AlNiCoTa [P4mm] was studied in SevenNet-0 (machine-learned potential), where its cell volume V (Z = 1) equals 51.80 Å³ and its volume per atom equals 12.95 Å³.
Within r²SCAN, Li5BC2 [C2/m] is found to have a cell volume V (16 atoms) of 178.1 Å³ and a volume per atom of 11.13 Å³.